With r2SCAN, we obtain for La2MoO6 [C2/c] an elastic constant (C46) of 7.4 GPa.